When orthorhombic K1 Li1 Np2 Se4 in #63 is calculated with r2SCAN+rVV10, the magnetization M is 0.0 μ_B/atom.

When monoclinic Cu2 Te3 Ti1 in #11 is calculated with HSE06+D3(BJ), the theoretical energy band gap is 0.4 eV.